Zn2FeRh3O8 (space group R-3m)
functional: r2SCAN+U
heat capacity C_v at 50 K: 29 J/(mol K)
heat capacity C_v at 100 K: 92 J/(mol K)
heat capacity C_v at 200 K: 199 J/(mol K)
heat capacity C_v at 298 K: 260 J/(mol K)
heat capacity C_v at 600 K: 322 J/(mol K)
heat capacity C_v at 1000 K: 339 J/(mol K)